Computed values

Compound & Symmetry & Case & Method & Result \\
\hline
CdCu$_2$Ni$_2$Y$_2$Zn & Pm & 1 + 1 superlattice & PBEsol & electronic density of states near the Fermi level (within about 0.4 eV) 0.585 states/eV per atom \\
β-tin silicon & - & - & PBEsol+D3 & electronic density of states near the Fermi level (within about 0.4 eV) 0.353 states/eV per atom; total energy with respect to the P6/mmm structure -2.45 meV/atom \\
Hf$_2$S$_5$Te$_3$Zr$_2$ & Pm & - & rev-vdW-DF2 & electronic density of states near the Fermi level (within about 0.4 eV) 0.178 states/eV per atom \\
Pd$_5$TeV & P4/mmm & - & TM & electronic density of states near the Fermi level (within about 0.4 eV) 0.767 states/eV per atom; largest local magnetic moment (spin contribution) 1.666 μ_B \\
Ba2SrInO & P4/mmm & neutral Ba vacancy, 40-atom cell & MVS & electronic density of states near the Fermi level (within about 0.4 eV) 0.572 states/eV per atom \\
Al$_{12}$V & Im-3 & - & LDA & electronic density of states near the Fermi level (within about 0.4 eV) 0.528 states/eV per atom \\
Co2In3MnS8 & R-3m & - & r2SCAN & electronic density of states near the Fermi level (within about 0.4 eV) 0.183 states/eV per atom; spin polarization near the Fermi level 59.98 %; largest local magnetic moment (spin contribution) 4.030 μ_B \\
BGa$_3$N$_8$Sb$_4$ & P3m1 & - & rMS-RPBEl & electronic density of states near the Fermi level (within about 0.4 eV) 0.243 states/eV per atom \\
Fe5BGe2 & I4/mcm & - & r2SCAN & electronic density of states near the Fermi level (within about 0.4 eV) 0.618 states/eV per atom; spin polarization near the Fermi level -50.27 %; G$_{VRH}$ 66.74 GPa; Young's modulus (Voigt–Reuss–Hill average) 172.7 GPa; C11 213.1 GPa; C12 104.5 GPa \\
ordered MnGa$_{0.25}$Al$_{0.75}$ & Pmmm & no spin & LDA & electronic density of states near the Fermi level (within about 0.4 eV) 1.796 states/eV per atom \\
NiPt$_5$ & P4/mmm & no spin & PBEsol & electronic density of states near the Fermi level (within about 0.4 eV) 1.592 states/eV per atom; relative energy E$_{rel}$ (FM-initialized state taken as zero) 7.99 meV per Ni atom \\
GeNi$_3$PdRu$_2$Si$_2$ & Amm2 & Amm2 order with 67% unlike pairs & SOGGA & electronic density of states near the Fermi level (within about 0.4 eV) 0.609 states/eV per atom \\